Simulation summary

[DFT-LDA] AuSiP2 in P-4m2, #115: volume of the conventional unit cell = 75.94 Å³, number of atoms in the cell = 4
[SevenNet-0 (machine-learned potential)] ZnMnS2 in R3m, #160 (remark: not the ground state): cell volume V (hexagonal axes, Z = 3) = 253.7 Å³
[DFT (r2SCAN)] Ti3Ru in Immm, #71: volume of the unit cell (Z = 2) = 125.4 Å³, volume per atom = 15.67 Å³
[MACE-MPA-0 (machine-learned potential)] Ruddlesden-Popper Sr2TiO4 in I4/mmm: conventional cell volume = 196.0 Å³, number of formula units Z = 2, volume per atom = 14.00 Å³
[vdW-DF3-opt2] InAl3As4 in I-42m, #121: cell volume = 391.7 Å³, number of atoms in the cell = 16
[DFT (PBE)] Dy2Co3Ge5 in C2/c: unit cell volume = 652.4 Å³, number of atoms in the cell = 40
[DFT (PBEsol)] Ca2SSe in R-3m, #166: unit cell volume (hexagonal axes) = 572.3 Å³, number of formula units Z = 6, volume per atom = 23.85 Å³
[DFT-LDA] SnSiO4 in Cmmm: unit cell volume = 115.3 Å³, number of formula units Z = 2